tetragonal ZnAu4Pd4 (I4/mmm)
functional: r²SCAN
cell volume (Z = 2): 285.8 Å³

BaSrHgGe (F-43m)
functional: SevenNet-l3i5 (machine-learned potential)
unit cell volume (Z = 4): 527.7 Å³

triclinic NbLi5O5 (P-1)
functional: HSE
volume of the conventional unit cell: 215.2 Å³
number of atoms in the cell: 22

ThCr2Si2-type Co2SrSi2
functional: GGA-PBEsol
unit cell volume: 158.9 Å³
number of formula units Z: 2

monoclinic NbBaK5As4 (Cc)
functional: r2SCAN+rVV10
unit cell volume: 1495 Å³
number of formula units Z: 4
volume per atom: 33.98 Å³

cubic GaCuPdMg (F-43m)
functional: r²SCAN
unit cell volume (16 atoms): 230.6 Å³
volume per atom: 14.41 Å³

triclinic SnCuF6 (P-1)
functional: GGA-PBEsol
volume of the unit cell (Z = 1): 107.2 Å³
volume per atom: 13.39 Å³

trigonal Ga15AgAs15I (P3m1)
functional: r2SCANh
conventional cell volume (32 atoms): 747.8 Å³

FrTl2Cl3 (I4/mmm)
functional: PET-MAD-S 1.6 (machine-learned potential)
conventional cell volume (12 atoms): 450.4 Å³

MgNi3C (Pm-3m)
functional: r²SCAN
conventional cell volume (5 atoms): 54.15 Å³
volume per atom: 10.83 Å³

rhombohedral In3Sc4N7 (R3m)
functional: GGA-PBEsol
conventional cell volume (hexagonal axes, 42 atoms): 493.2 Å³

monoclinic Mo2WSSe5 (Cm)
functional: r2SCAN+D3(BJ)
unit cell volume (18 atoms): 361.7 Å³

trigonal Hg3SSe2 (P3m1)
functional: PET-OMat-S (machine-learned potential)
conventional cell volume (12 atoms): 354.6 Å³
volume per atom: 29.55 Å³

orthorhombic Mg6SiSnGe (Imm2)
functional: GGA-PBEsol
unit-cell volume (18 atoms): 407.5 Å³

cubic Al2Pd (Fm-3m)
functional: optB88-vdW
unit cell volume: 216.4 Å³
number of atoms in the cell: 12
volume per atom: 18.04 Å³

orthorhombic Ca3B7C11 (Amm2)
functional: r²SCAN
volume of the unit cell (42 atoms): 484.3 Å³

orthorhombic CuTl2KCl5 (Ibam)
functional: r2SCAN+rVV10
unit cell volume (Z = 4): 960.1 Å³

tetragonal Pt2NbMg (P4/mmm)
functional: DFT-LDA
volume of the unit cell (4 atoms): 60.97 Å³

AlCr2C MAX phase (P6_3/mmc)
functional: r²SCAN
cell volume (8 atoms): 90.16 Å³

CaZn2Al2 (P4/mmm)
functional: optPBE-vdW
volume of the unit cell (5 atoms): 98.17 Å³

monoclinic ZnBa2Si2O7 (C2/c)
functional: PBE0
volume of the unit cell: 718.1 Å³
number of atoms in the cell: 48

cubic SnO2 (Fd-3m)
functional: GGA-PBEsol
volume of the unit cell (24 atoms): 690.8 Å³

PbZn4S5 (I4/mmm)
functional: MACE-MPA-0 (machine-learned potential)
cell volume V: 382.5 Å³
number of atoms in the cell: 20

tetragonal BiPd2Rh (P4/mmm)
functional: r²SCAN
cell volume: 67.00 Å³
number of formula units Z: 1
volume per atom: 16.75 Å³